Simulation summary

Formula	Space group	Theory	Result
Ca₂HgNSb	P4/mmm, No. 123	GGA-PBEsol	conventional cell volume (Z = 1) 105.8 Å³
WVIr2	P4/mmm	r²SCAN	conventional cell volume 57.16 Å³; number of atoms in the cell 4
BaO₆SrZr₂	P4/mmm, No. 123	r²SCAN	conventional cell volume (10 atoms) 145.9 Å³
BiCu₂	P6₃/mmc, No. 194	r²SCAN	conventional cell volume (Z = 2) 106.5 Å³; volume per atom 17.75 Å³
Ga₃InS₂Te₂	P3m1, No. 156	HSE06+D3(BJ)	conventional cell volume (8 atoms) 205.0 Å³; volume per atom 25.62 Å³
GaS₅SnTa	P-1, No. 2	r²SCAN+rVV10	conventional cell volume (Z = 8) 1434 Å³
Co2Pt2Cu3	C2/m	PET-OMat-S (machine-learned potential)	conventional cell volume (Z = 2) 180.2 Å³
HfMo	Cmme	MACE-MPA-0 (machine-learned potential)	conventional cell volume (Z = 4) 150.3 Å³
AlSSbSe₃	P1, No. 1	HSE	conventional cell volume (6 atoms) 180.6 Å³
Co₂GeMg	Fm-3m, No. 225	r²SCAN	conventional cell volume 194.9 Å³; number of formula units Z 4
Cd₄SSe₂Te	Pmm2, No. 25	Stillinger-Weber (force field)	conventional cell volume 227.0 Å³; number of formula units Z 1
CrO₃V	R-3, No. 148	r²SCAN+U	conventional cell volume (hexagonal axes, 30 atoms) 297.9 Å³
BeCd₄S₈Zn₃	Pm, No. 6	MACE-MPA-0+D3(BJ) (machine-learned potential)	conventional cell volume (16 atoms) 342.2 Å³
Ba₄N₂O₈Ta₃	I4/mmm, No. 139	r²SCAN	conventional cell volume (34 atoms) 511.0 Å³; volume per atom 15.03 Å³
Al₂CFe₆	P4/mmm, No. 123	GGA-PBEsol	conventional cell volume 96.95 Å³; number of atoms in the cell 9; volume per atom 10.77 Å³
Ba₂Cu₃LaO₇	Pmmm, No. 47	GGA-PBEsol	conventional cell volume (13 atoms) 175.2 Å³; volume per atom 13.48 Å³